Ga2CdSiO6 (C2/c); r2SCAN shifted to the HSE06 gap; direct absorption onset at α = 1 μm⁻¹: 4.18 eV; calculated blueshift of the absorption onset from the bandgap: 0.17 eV; direct absorption onset at α = 10 μm⁻¹: 5.66 eV; coefficient of direct absorption for 589 nm light: 0.00 per μm; ideal solar cell efficiency for a 0.5 μm thick absorber with direct absorption only: 0.0 %
ZnSrOSe (Pnma); r2SCAN shifted to the HSE06 gap; direct absorption onset at α = 1 μm⁻¹: 3.26 eV; calculated blueshift of the absorption onset from the bandgap: 0.07 eV; direct absorption onset at α = 10 μm⁻¹: 4.28 eV; coefficient of direct absorption for 589 nm light: 0.00 per μm; ideal solar cell efficiency for a 0.5 μm thick absorber with direct absorption only: 2.4 %
Bi4TlF13 (I-4); r2SCAN shifted to the HSE06 gap; direct absorption onset at α = 1 μm⁻¹: 5.59 eV; calculated blueshift of the absorption onset from the bandgap: 0.05 eV; direct absorption onset at α = 10 μm⁻¹: 5.88 eV; coefficient of direct absorption for 589 nm light: 0.00 per μm; ideal solar cell efficiency for a 0.5 μm thick absorber with direct absorption only: 0.0 %
Pu2MgO8 (C2/m); r2SCAN shifted to the HSE06 gap; direct absorption onset at α = 1 μm⁻¹: 3.23 eV; calculated blueshift of the absorption onset from the bandgap: 0.15 eV; direct absorption onset at α = 10 μm⁻¹: 3.41 eV; coefficient of direct absorption for 589 nm light: 0.00 per μm; ideal solar cell efficiency for a 0.5 μm thick absorber with direct absorption only: 2.6 %
SnMnGe2Br8 (P-1); r2SCAN+U+rVV10 shifted to the HSE06 gap; direct absorption onset at α = 1 μm⁻¹: 3.04 eV; calculated blueshift of the absorption onset from the bandgap: 0.31 eV; direct absorption onset at α = 10 μm⁻¹: 3.33 eV; coefficient of direct absorption for 589 nm light: 0.00 per μm; ideal solar cell efficiency for a 0.5 μm thick absorber with direct absorption only: 3.8 %
Rb2H2Se (C2/c); r2SCAN+rVV10 shifted to the HSE06 gap; direct absorption onset at α = 1 μm⁻¹: 4.34 eV; calculated blueshift of the absorption onset from the bandgap: 0.24 eV; direct absorption onset at α = 10 μm⁻¹: 4.49 eV; coefficient of direct absorption for 589 nm light: 0.00 per μm; ideal solar cell efficiency for a 0.5 μm thick absorber with direct absorption only: 0.0 %
ScTaO4 (C2/c); r2SCAN shifted to the HSE06 gap; direct absorption onset at α = 1 μm⁻¹: 5.75 eV; calculated blueshift of the absorption onset from the bandgap: 0.31 eV; direct absorption onset at α = 10 μm⁻¹: 5.94 eV; coefficient of direct absorption for 589 nm light: 0.00 per μm; ideal solar cell efficiency for a 0.5 μm thick absorber with direct absorption only: 0.0 %
PtK3HS2O6Cl2 (Cmc2_1); r2SCAN shifted to the HSE06 gap; direct absorption onset at α = 1 μm⁻¹: 4.77 eV; calculated blueshift of the absorption onset from the bandgap: 0.18 eV; direct absorption onset at α = 10 μm⁻¹: 4.87 eV; coefficient of direct absorption for 589 nm light: 0.00 per μm; ideal solar cell efficiency for a 0.5 μm thick absorber with direct absorption only: 0.0 %
PdY2RaO5 (P4/mbm); r2SCAN shifted to the HSE06 gap; direct absorption onset at α = 1 μm⁻¹: 3.98 eV; calculated blueshift of the absorption onset from the bandgap: 0.18 eV; direct absorption onset at α = 10 μm⁻¹: 4.74 eV; coefficient of direct absorption for 589 nm light: 0.00 per μm; ideal solar cell efficiency for a 0.5 μm thick absorber with direct absorption only: 0.0 %
C20H16Cl2N2O4Zn2 (P-1); r2SCAN+rVV10 shifted to the HSE06 gap; direct absorption onset at α = 1 μm⁻¹: 4.48 eV; calculated blueshift of the absorption onset from the bandgap: 0.01 eV; direct absorption onset at α = 10 μm⁻¹: 4.53 eV; coefficient of direct absorption for 589 nm light: 0.00 per μm; ideal solar cell efficiency for a 0.5 μm thick absorber with direct absorption only: 0.0 %
VCa2SrCl8 (P2/m); r2SCAN+U+rVV10 shifted to the HSE06 gap; direct absorption onset at α = 1 μm⁻¹: 5.37 eV; calculated blueshift of the absorption onset from the bandgap: 1.03 eV; direct absorption onset at α = 10 μm⁻¹: 7.14 eV; coefficient of direct absorption for 589 nm light: 0.00 per μm; ideal solar cell efficiency for a 0.5 μm thick absorber with direct absorption only: 0.0 %
potassium Kurrol's salt (KPO3) (P21/c); r2SCAN shifted to the HSE06 gap; direct absorption onset at α = 1 μm⁻¹: 8.02 eV; calculated blueshift of the absorption onset from the bandgap: 1.00 eV; direct absorption onset at α = 10 μm⁻¹: 8.94 eV; coefficient of direct absorption for 589 nm light: 0.00 per μm; ideal solar cell efficiency for a 0.5 μm thick absorber with direct absorption only: 0.0 %
Tl4ScCl7 (C2/m); r2SCAN+rVV10 shifted to the HSE06 gap; direct absorption onset at α = 1 μm⁻¹: 3.78 eV; calculated blueshift of the absorption onset from the bandgap: 0.14 eV; direct absorption onset at α = 10 μm⁻¹: 4.69 eV; coefficient of direct absorption for 589 nm light: 0.00 per μm; ideal solar cell efficiency for a 0.5 μm thick absorber with direct absorption only: 0.4 %
HoPm2Na3Se6 (C2/m); r2SCAN+rVV10 shifted to the HSE06 gap (remark: 4f levels left out); direct absorption onset at α = 1 μm⁻¹: 3.40 eV; calculated blueshift of the absorption onset from the bandgap: 0.85 eV; direct absorption onset at α = 10 μm⁻¹: 3.48 eV; coefficient of direct absorption for 589 nm light: 0.00 per μm; ideal solar cell efficiency for a 0.5 μm thick absorber with direct absorption only: 1.4 %
C26H34N2O4 (P-1); r2SCAN+rVV10 shifted to the HSE06 gap; direct absorption onset at α = 1 μm⁻¹: 2.97 eV; calculated blueshift of the absorption onset from the bandgap: 0.03 eV; direct absorption onset at α = 10 μm⁻¹: 2.98 eV; coefficient of direct absorption for 589 nm light: 0.00 per μm; ideal solar cell efficiency for a 0.5 μm thick absorber with direct absorption only: 4.8 %
NH5AlBP2O9 (P2_1/c); r2SCAN shifted to the HSE06 gap; direct absorption onset at α = 1 μm⁻¹: 8.43 eV; calculated blueshift of the absorption onset from the bandgap: 1.13 eV; direct absorption onset at α = 10 μm⁻¹: 9.21 eV; coefficient of direct absorption for 589 nm light: 0.00 per μm; ideal solar cell efficiency for a 0.5 μm thick absorber with direct absorption only: 0.0 %